At the r2SCAN level, Ca5Al (space group Cmmm) shows a cell volume V (Z = 2) of 422.4 Å³ and a volume per atom of 35.20 Å³.

According to LAK, Zr₄N (space group Pm3̄m) has a volume of the conventional unit cell (Z = 1) of 99.26 Å³ and a volume per atom of 19.85 Å³.

According to PBEsol, BeHgZn₂Te₄ (space group C2) has a unit cell volume (Z = 4) of 893.0 Å³.

According to PBEsol, Sc₃TiZn₄ (space group P4/mmm) has a unit cell volume (8 atoms) of 137.4 Å³ and a volume per atom of 17.17 Å³.

At the rigid-ion Morse (force field) level, ScZn3AlO6 (space group R3m) shows a volume of the unit cell (hexagonal axes, Z = 3) of 363.2 Å³.

According to r2SCAN+rVV10, rocksalt chromium nitride (space group Fm3̄m) (remark: not the ground state; doubtful) has a unit cell volume of 72.73 Å³ and a number of formula units Z of 4.

According to PBE, NaCl-type yttrium monosulfide has a conventional cell volume of 168.9 Å³, a number of atoms in the cell of 8 and a volume per atom of 21.11 Å³.

According to r2SCAN, niobium monoboride (space group I4₁/amd) has a volume of the conventional unit cell of 182.7 Å³ and a number of formula units Z of 8.

At the r2SCAN level, ScSnBr5 (space group Immm) shows a conventional cell volume of 504.0 Å³ and a number of formula units Z of 2.

At the r2SCAN+rVV10 level, half-Heusler HfIrBi shows a unit cell volume (Z = 4) of 261.2 Å³.

At the r2SCAN level, Sr2P6O17 (space group P21) shows a cell volume of 665.0 Å³ and a number of formula units Z of 2.

At the r2SCAN+U+rVV10 level, C₄H₁₄N₂O₁₀S₂V (space group P1̄) shows a conventional cell volume (Z = 2) of 598.0 Å³.

According to r2SCAN, Ta₂V₃B₆ (space group Cmmm) has a volume of the unit cell of 209.7 Å³ and a number of formula units Z of 2.

At the SevenNet-0 (machine-learned potential) level, K3NaTe2O6 (space group P-3) shows a conventional cell volume of 234.6 Å³ and a number of formula units Z of 1.

According to HSE06, Sc₂LiAgS₄ (space group Ima2) has a cell volume V (32 atoms) of 601.1 Å³.

At the PET-MAD-S 1.6 (machine-learned potential) level, NbMoN₂ (space group P3̄m1) shows a conventional cell volume of 83.01 Å³ and a number of formula units Z of 2.

At the N12 level, SrCa3Si2 (space group Pmc21) shows a conventional cell volume of 321.8 Å³ and a number of formula units Z of 2.

According to PBEsol, Ca₄ClF₇ (space group Pm) has a cell volume V of 182.4 Å³ and a number of atoms in the cell of 12.

According to r2SCAN+rVV10, germanium diselenide (space group P6₂22) has a conventional cell volume (Z = 3) of 307.0 Å³.

According to MACE-MPA-0 (machine-learned potential), Cs2YbBrCl3 (space group Cmmm) has a unit cell volume (Z = 4) of 1065 Å³ and a volume per atom of 38.05 Å³.

At the HSE06 level, Hf3Au4 (space group I4/mmm) shows a unit cell volume of 265.3 Å³, a number of atoms in the cell of 14 and a volume per atom of 18.95 Å³.

According to r2SCAN, KAlBi (space group Amm2) has a unit cell volume (Z = 8) of 857.3 Å³ and a volume per atom of 35.72 Å³.

According to AM05+U, EuIr₃B₂ (space group P6/mmm) has a unit-cell volume (6 atoms) of 80.26 Å³.

According to HSE06, Cs₂La₂TeSe₃ (space group P3m1) has a unit-cell volume of 303.0 Å³ and a number of atoms in the cell of 8.

According to LDA, WReS₂Te₂ (space group Cm) has a unit cell volume (Z = 4) of 496.1 Å³ and a volume per atom of 20.67 Å³.

At the rVV10 level, SrCaSTe (space group R3m) shows a volume of the conventional unit cell (hexagonal axes) of 360.9 Å³, a number of atoms in the cell of 12 and a volume per atom of 30.08 Å³.

At the r2SCAN+rVV10 level, AgIn₃Sb₂Te₂ (space group Cm) shows a unit cell volume (Z = 2) of 547.4 Å³.

At the r2SCAN level, MnFe₂Hg (space group P4/nmm) shows a unit cell volume (Z = 2) of 120.2 Å³.

According to r2SCAN, TaFeIrNi (space group Pmmm) has a unit-cell volume of 53.33 Å³ and a number of formula units Z of 1.

At the r2SCAN+rVV10 level, C12H12Cl12 (space group P-1) shows a cell volume V (36 atoms) of 493.6 Å³.

According to r2SCAN, InSbS₃Se (space group P1) has a cell volume V (6 atoms) of 178.3 Å³ and a volume per atom of 29.72 Å³.

At the HSE06 level, BaAg₂As₂ (space group P4/mmm) shows a volume of the unit cell (5 atoms) of 119.5 Å³ and a volume per atom of 23.91 Å³.